Calculated properties

At the r2SCAN level, Hf4AgIn5 (No. 123) shows a mean Bader basin volume (Hf) of 18.6 Å³, a mean Bader basin volume (Ag) of 19.6 Å³ and a mean Bader basin volume (In) of 23.3 Å³.
At the HSE06 level, In5AlP2As4 (No. 99) (+2% uniaxial strain along [110]) shows a density of states within about 0.4 eV of the Fermi level of 0.354 states/eV per atom.